Calculated properties

Within r²SCAN+rVV10, SrHf4S8 (C2/m) is found to have a volume of the conventional unit cell (Z = 2) of 647.4 Å³.

Within PET-OMat-S (machine-learned potential), PtCoSi2 (Pmc21) is found to have a volume of the conventional unit cell of 107.6 Å³, a number of formula units Z of 2 and a volume per atom of 13.46 Å³.

Ag3CuI4 (P-43m) was studied in GGA-PBEsol, where its unit cell volume (8 atoms) equals 252.3 Å³.

CuAuI2 (C2/m) was studied in r²SCAN+rVV10, where its unit cell volume equals 243.1 Å³ and its number of atoms in the cell equals 8.

Within GGA-PBEsol, LaTiO (P4/nmm) is found to have a unit-cell volume of 103.6 Å³, a number of atoms in the cell of 6 and a volume per atom of 17.27 Å³.

Y2Mo4O15 (P21/c) was studied in vdW-DF2, where its cell volume V (Z = 2) equals 716.5 Å³.

Within r²SCAN+D4, SrZn2Cl5F (Cm) is found to have a unit cell volume (Z = 2) of 480.8 Å³ and a volume per atom of 26.71 Å³.

Within r²SCAN, tetragonal lead(II) titanate is found to have a cell volume (Z = 1) of 66.20 Å³ and a volume per atom of 13.24 Å³.

Within WC, WRu5Al4 (P4/mmm) is found to have a cell volume (Z = 1) of 135.9 Å³.

CsCuO2 (Cmcm) was studied in HSE, where its volume of the conventional unit cell equals 354.1 Å³, its number of formula units Z equals 4 and its volume per atom equals 22.13 Å³.

Within revTPSS, cubic perovskite lead hafnium oxide is found to have a unit cell volume (Z = 1) of 70.34 Å³.

Cd2Zn6Se5STe2 (Cm) was studied in Stillinger-Weber (force field), where its unit cell volume equals 801.6 Å³, its number of formula units Z equals 2 and its volume per atom equals 25.05 Å³.